Calculated properties

With r2SCAN meta-GGA, we obtain for Rh2 Si1 Zn2 (No. 127) a PDOS(E_F) of rhodium 4d orbitals per eV per atom of Rh of 0.51, a PDOS(E_F) of zinc 3d orbitals per eV per atom of Zn of 0.007 and a PDOS(E_F) of silicon 3p orbitals per eV per atom of Si of 0.34.

With r2SCAN meta-GGA, we obtain for Mg1 O1 Y3 (No. 221) a PDOS(E_F) of yttrium 4d orbitals per eV per atom of Y of 0.71 and a PDOS(E_F) of oxygen 2p orbitals per eV per atom of O of 0.021.

Calculations on C5 Nb4 Ta1 (No. 71) with r2SCAN meta-GGA yield a PDOS(E_F) of tantalum 5d orbitals per eV per atom of Ta of 0.39, a PDOS(E_F) of niobium 4d orbitals per eV per atom of Nb of 0.53 and a PDOS(E_F) of carbon 2p orbitals per eV per atom of C of 0.16.

With r2SCAN meta-GGA, we obtain for MoFeRh6 (P4/mmm) a PDOS(E_F) of molybdenum 4d orbitals per eV per atom of Mo of 0.61, a PDOS(E_F) of iron 3d orbitals per eV per atom of Fe of 0.35 and a PDOS(E_F) of rhodium 4d orbitals per eV per atom of Rh of 0.61.

Calculations on Ga2 Rh3 Ti1 (No. 123) with r2SCAN meta-GGA yield a PDOS(E_F) of titanium 3d orbitals per eV per atom of Ti of 1.10, a PDOS(E_F) of rhodium 4d orbitals per eV per atom of Rh of 0.36, a PDOS(E_F) of gallium 4s orbitals per eV per atom of Ga of 0.039 and a PDOS(E_F) of gallium 4p orbitals per eV per atom of Ga of 0.12.

With r2SCAN meta-GGA, we obtain for Sc3Zn3Ga (Imm2) a PDOS(E_F) of scandium 3d orbitals per eV per atom of Sc of 1.01, a PDOS(E_F) of zinc 3d orbitals per eV per atom of Zn of 0.015, a PDOS(E_F) of gallium 4s orbitals per eV per atom of Ga of 0.012 and a PDOS(E_F) of gallium 4p orbitals per eV per atom of Ga of 0.26.

With r2SCAN meta-GGA, we obtain for Au1 La4 Rh2 (No. 122) a PDOS(E_F) of lanthanum 5d orbitals per eV per atom of La of 1.10, a PDOS(E_F) of lanthanum 4f orbitals per eV per atom of La of 0.12, a PDOS(E_F) of rhodium 4d orbitals per eV per atom of Rh of 0.25 and a PDOS(E_F) of gold 5d orbitals per eV per atom of Au of 0.076.

With r2SCAN meta-GGA, we obtain for Au2 Mg1 Sn1 (No. 63) a PDOS(E_F) of gold 5d orbitals per eV per atom of Au of 0.079, a PDOS(E_F) of tin 5s orbitals per eV per atom of Sn of 0.088 and a PDOS(E_F) of tin 5p orbitals per eV per atom of Sn of 0.47.

Calculations on La4 Rh1 Sn1 (No. 11) with r2SCAN meta-GGA yield a PDOS(E_F) of lanthanum 5d orbitals per eV per atom of La of 0.71, a PDOS(E_F) of lanthanum 4f orbitals per eV per atom of La of 0.072, a PDOS(E_F) of rhodium 4d orbitals per eV per atom of Rh of 0.20, a PDOS(E_F) of tin 5s orbitals per eV per atom of Sn of 0.024 and a PDOS(E_F) of tin 5p orbitals per eV per atom of Sn of 0.26.

Calculations on Ge1 La8 P3 Te4 (No. 166) with r2SCAN+rVV10 yield a PDOS(E_F) of lanthanum 5d orbitals per eV per atom of La of 0.65, a PDOS(E_F) of lanthanum 4f orbitals per eV per atom of La of 0.084, a PDOS(E_F) of germanium 4s orbitals per eV per atom of Ge of 0.002, a PDOS(E_F) of germanium 4p orbitals per eV per atom of Ge of 0.14, a PDOS(E_F) of phosphorus 3p orbitals per eV per atom of P of 0.057 and a PDOS(E_F) of tellurium 5s orbitals per eV per atom of Te of 0.002.

With r2SCAN meta-GGA, we obtain for YRh3P (I4mm) a PDOS(E_F) of yttrium 4d orbitals per eV per atom of Y of 0.18, a PDOS(E_F) of rhodium 4d orbitals per eV per atom of Rh of 0.45 and a PDOS(E_F) of phosphorus 3p orbitals per eV per atom of P of 0.21.

With r2SCAN meta-GGA, we obtain for Ba8 Cu1 Ga2 (No. 12) a PDOS(E_F) of barium 5d orbitals per eV per atom of Ba of 0.55, a PDOS(E_F) of copper 3d orbitals per eV per atom of Cu of 0.038, a PDOS(E_F) of gallium 4s orbitals per eV per atom of Ga of 0.009 and a PDOS(E_F) of gallium 4p orbitals per eV per atom of Ga of 0.68.

Calculations on Ti3MnIr4 (P4/mmm) with r2SCAN meta-GGA yield a PDOS(E_F) of titanium 3d orbitals per eV per atom of Ti of 0.98, a PDOS(E_F) of manganese 3d orbitals per eV per atom of Mn of 0.19 and a PDOS(E_F) of iridium 5d orbitals per eV per atom of Ir of 0.45.

Calculations on Ta12V (R-3m) with r2SCAN meta-GGA yield a PDOS(E_F) of tantalum 5d orbitals per eV per atom of Ta of 0.60 and a PDOS(E_F) of vanadium 3d orbitals per eV per atom of V of 0.96.

Calculations on Mo2 Ti1 V6 (No. 12) with r2SCAN meta-GGA yield a PDOS(E_F) of titanium 3d orbitals per eV per atom of Ti of 0.93, a PDOS(E_F) of vanadium 3d orbitals per eV per atom of V of 1.24 and a PDOS(E_F) of molybdenum 4d orbitals per eV per atom of Mo of 0.52.

Calculations on La2 S1 Se1 (No. 166) with r2SCAN+rVV10 yield a PDOS(E_F) of lanthanum 5d orbitals per eV per atom of La of 0.69, a PDOS(E_F) of lanthanum 4f orbitals per eV per atom of La of 0.17, a PDOS(E_F) of selenium 4p orbitals per eV per atom of Se of 0.060 and a PDOS(E_F) of sulfur 3p orbitals per eV per atom of S of 0.046.

With r2SCAN meta-GGA, we obtain for Co1 Ga6 Sr1 (No. 123) a PDOS(E_F) of strontium 4d orbitals per eV per atom of Sr of 0.31, a PDOS(E_F) of cobalt 3d orbitals per eV per atom of Co of 0.94, a PDOS(E_F) of gallium 4s orbitals per eV per atom of Ga of 0.030 and a PDOS(E_F) of gallium 4p orbitals per eV per atom of Ga of 0.26.

With r2SCAN+rVV10, we obtain for TaRh2Te6 (C2/m) a PDOS(E_F) of rhodium 4d orbitals per eV per atom of Rh of 0.33, a PDOS(E_F) of tantalum 5d orbitals per eV per atom of Ta of 0.89, a PDOS(E_F) of tellurium 5s orbitals per eV per atom of Te of 0.019 and a PDOS(E_F) of tellurium 5p orbitals per eV per atom of Te of 0.31.

Calculations on S1 Si2 Te1 Zr2 (No. 99) with r2SCAN meta-GGA yield a PDOS(E_F) of zirconium 4d orbitals per eV per atom of Zr of 0.20, a PDOS(E_F) of silicon 3p orbitals per eV per atom of Si of 0.084, a PDOS(E_F) of tellurium 5s orbitals per eV per atom of Te of 0.002, a PDOS(E_F) of tellurium 5p orbitals per eV per atom of Te of 0.041 and a PDOS(E_F) of sulfur 3p orbitals per eV per atom of S of 0.042.

Calculations on Al9 Mg3 Pd2 (No. 71) with r2SCAN meta-GGA yield a PDOS(E_F) of palladium 4d orbitals per eV per atom of Pd of 0.14 and a PDOS(E_F) of aluminum 3p orbitals per eV per atom of Al of 0.28.

Calculations on SrMnIrGe2 (I-4m2) with r2SCAN meta-GGA yield a PDOS(E_F) of strontium 4d orbitals per eV per atom of Sr of 0.25, a PDOS(E_F) of manganese 3d orbitals per eV per atom of Mn of 0.43, a PDOS(E_F) of iridium 5d orbitals per eV per atom of Ir of 0.46, a PDOS(E_F) of germanium 4s orbitals per eV per atom of Ge of 0.022 and a PDOS(E_F) of germanium 4p orbitals per eV per atom of Ge of 0.23.

With r2SCAN meta-GGA, we obtain for ScNiZn4 (Pmma) a PDOS(E_F) of scandium 3d orbitals per eV per atom of Sc of 0.83, a PDOS(E_F) of nickel 3d orbitals per eV per atom of Ni of 0.42 and a PDOS(E_F) of zinc 3d orbitals per eV per atom of Zn of 0.009.

Calculations on Cu3 Nb1 O16 P4 (No. 6) with r2SCAN meta-GGA yield a PDOS(E_F) of copper 3d orbitals per eV per atom of Cu of 0.31, a PDOS(E_F) of niobium 4d orbitals per eV per atom of Nb of 0.002, a PDOS(E_F) of phosphorus 3p orbitals per eV per atom of P of 0.003 and a PDOS(E_F) of oxygen 2p orbitals per eV per atom of O of 0.043.

With r2SCAN+U, we obtain for B4 Ba1 Cr3 O12 (No. 155) a PDOS(E_F) of barium 5d orbitals per eV per atom of Ba of 0.067, a PDOS(E_F) of chromium 3d orbitals per eV per atom of Cr of 1.23, a PDOS(E_F) of boron 2p orbitals per eV per atom of B of 0.018 and a PDOS(E_F) of oxygen 2p orbitals per eV per atom of O of 0.33.

Calculations on Ni1 Se2 Te2 (No. 12) with r2SCAN+rVV10 yield a PDOS(E_F) of nickel 3d orbitals per eV per atom of Ni of 0.60, a PDOS(E_F) of tellurium 5s orbitals per eV per atom of Te of 0.027, a PDOS(E_F) of tellurium 5p orbitals per eV per atom of Te of 0.39 and a PDOS(E_F) of selenium 4p orbitals per eV per atom of Se of 0.29.

Calculations on Cu5 Zn4 (No. 139) with r2SCAN meta-GGA yield a PDOS(E_F) of copper 3d orbitals per eV per atom of Cu of 0.078 and a PDOS(E_F) of zinc 3d orbitals per eV per atom of Zn of 0.007.

With r2SCAN meta-GGA, we obtain for Mg4 Pd1 Sn1 (No. 15) a PDOS(E_F) of palladium 4d orbitals per eV per atom of Pd of 0.093, a PDOS(E_F) of tin 5s orbitals per eV per atom of Sn of 0.043 and a PDOS(E_F) of tin 5p orbitals per eV per atom of Sn of 0.48.

Calculations on Y2Pd3ZnGa4 (P-4m2) with r2SCAN meta-GGA yield a PDOS(E_F) of yttrium 4d orbitals per eV per atom of Y of 0.89, a PDOS(E_F) of palladium 4d orbitals per eV per atom of Pd of 0.26, a PDOS(E_F) of zinc 3d orbitals per eV per atom of Zn of 0.017, a PDOS(E_F) of gallium 4s orbitals per eV per atom of Ga of 0.041 and a PDOS(E_F) of gallium 4p orbitals per eV per atom of Ga of 0.59.

Calculations on Co1 Ni1 Pt1 (No. 107) with r2SCAN meta-GGA yield a PDOS(E_F) of cobalt 3d orbitals per eV per atom of Co of 0.89, a PDOS(E_F) of nickel 3d orbitals per eV per atom of Ni of 0.69 and a PDOS(E_F) of platinum 5d orbitals per eV per atom of Pt of 0.38.

Calculations on Mg1 Mn4 Ta1 (No. 216) with r2SCAN meta-GGA yield a PDOS(E_F) of tantalum 5d orbitals per eV per atom of Ta of 0.50 and a PDOS(E_F) of manganese 3d orbitals per eV per atom of Mn of 0.48.

With r2SCAN meta-GGA, we obtain for Au1 Ni1 Pt1 (No. 107) a PDOS(E_F) of nickel 3d orbitals per eV per atom of Ni of 1.22, a PDOS(E_F) of platinum 5d orbitals per eV per atom of Pt of 0.68 and a PDOS(E_F) of gold 5d orbitals per eV per atom of Au of 0.15.

With r2SCAN meta-GGA, we obtain for C3 Mo2 Ta2 (No. 12) a PDOS(E_F) of tantalum 5d orbitals per eV per atom of Ta of 0.39, a PDOS(E_F) of molybdenum 4d orbitals per eV per atom of Mo of 0.74 and a PDOS(E_F) of carbon 2p orbitals per eV per atom of C of 0.13.